First-principles data

With r2SCAN+D3(BJ), we obtain for C14N2H6SeS (P1) (external pressure of 1.5 GPa) a min. optical phonon freq. at Γ (imag. as negative) of 57.78 cm⁻¹.
Calculations on Sc2CH2 (P-3m1) with rVV10 yield a min. optical phonon freq. at Γ (imag. as negative) of 207.0 cm⁻¹.
Calculations on MoCr7 (I4/mmm) with PBEsol yield a min. optical phonon freq. at Γ (imag. as negative) of 173.9 cm⁻¹.
With N12, we obtain for La2AsS (P4/mmm) a min. optical phonon freq. at Γ (imag. as negative) of 98.81 cm⁻¹.
Calculations on Ag2Si (silver silicide) (Immm) with LDA yield a min. optical phonon freq. at Γ (imag. as negative) of 80.82 cm⁻¹.
Calculations on the Ru-Rh-Pt-Al compound RuRhPtAl3 (Amm2) (+3% (001) biaxial strain) with r2SCAN yield a min. optical phonon freq. at Γ (imag. as negative) of 104.3 cm⁻¹.
Calculations on fluorite-type PtIn2 (+0.75% [110] uniaxial strain) with r2SCAN yield a min. optical phonon freq. at Γ (imag. as negative) of 134.4 cm⁻¹.
Calculations on SrCaBr2 (R-3m) (-1.5% uniaxial strain along [1-100]) with PET-OMat-S (machine-learned potential) yield a min. optical phonon freq. at Γ (imag. as negative) of 31.18 cm⁻¹.
Calculations on rock-salt InP (Fm-3m) (-1.5% uniaxial strain along [111]) with GFN1-xTB (tight binding) yield a min. optical phonon freq. at Γ (imag. as negative) of 237.0 cm⁻¹.
Calculations on tetragonal platinous sulfide (-1.6% (110) biaxial strain) with HSE06 yield a min. optical phonon freq. at Γ (imag. as negative) of 112.5 cm⁻¹.
With r2SCAN, we obtain for rock-salt yttrium(III) nitride (Fm-3m) ([001]–[110] shear strain: +2.4%) a min. optical phonon freq. at Γ (imag. as negative) of 193.8 cm⁻¹.
With PET-OMat-S+D3(BJ) (machine-learned potential), we obtain for Ga2TeS (P63mc) a min. optical phonon freq. at Γ (imag. as negative) of 17.38 cm⁻¹.
With PBEsol, we obtain for Zr6Si2P (P-62m) a min. optical phonon freq. at Γ (imag. as negative) of 123.3 cm⁻¹, a phonon-induced electrical resistivity parallel to the basal plane at 300 K of 57.71 μΩ-cm, a phonon contribution to the c-axis resistivity at 300 K of 14.45 μΩ-cm, an electron-phonon coupling parameter of 0.150 and an electronic MFP λe (T = 300 K) of 12.01 nm.
With PBEsol, we obtain for Sc6Cr2InS3 (scandium chromium indium sulfide) (C2/m) (remark: not the ground state) a min. optical phonon freq. at Γ (imag. as negative) of 38.95 cm⁻¹.
Calculations on Cd6S3Se2Te (P3m1) with PBEsol yield a min. optical phonon freq. at Γ (imag. as negative) of 20.00 cm⁻¹.
Calculations on In3GaP3As (Cm) with HSE06 yield a min. optical phonon freq. at Γ (imag. as negative) of 53.80 cm⁻¹.
Calculations on the La-Au-Ag-Al compound LaAu2AgAl2 (P-3m1) with SevenNet-l3i5 (machine-learned potential) yield a min. optical phonon freq. at Γ (imag. as negative) of 57.51 cm⁻¹.
Calculations on PtZn2 (P-3m1) with PET-OMat-S (machine-learned potential) yield a min. optical phonon freq. at Γ (imag. as negative) of 76.49 cm⁻¹.
Calculations on ZnAgGaSe2S (P1) with PET-OMat-S (machine-learned potential) yield a min. optical phonon freq. at Γ (imag. as negative) of 37.37 cm⁻¹.
Calculations on RbTlAu2I4 (I222) with PET-OMAD-S (machine-learned potential) yield a min. optical phonon freq. at Γ (imag. as negative) of 19.04 cm⁻¹.
With PET-OMat-S (machine-learned potential), we obtain for the Ir-Au-Cu compound IrAuCu2 (R3m) a min. optical phonon freq. at Γ (imag. as negative) of 51.85 cm⁻¹.
With PET-OMAD-S (machine-learned potential), we obtain for Cd2HgSeTe2 (C2) a min. optical phonon freq. at Γ (imag. as negative) of 24.78 cm⁻¹, a lattice thermal conductivity (κxx + κyy + κzz)/3 at 300 K of 0.485 W/m·K and an average κL at 300 K (isotopically pure) of 0.486 W/m·K.
With PBEsol, we obtain for the Mg-Sc-In-Al compound MgScInAl (Pmmm) a min. optical phonon freq. at Γ (imag. as negative) of 141.5 cm⁻¹, an electron-phonon coupling parameter of 0.166 and an electronic MFP λe (T = 300 K) of 19.99 nm.
With PBEsol, we obtain for the Ta-V-W-Mo compound Ta2V2WMo (P4mm) (at the lattice parameters of Ta2V2WCr) a min. optical phonon freq. at Γ (imag. as negative) of 52.93 cm⁻¹.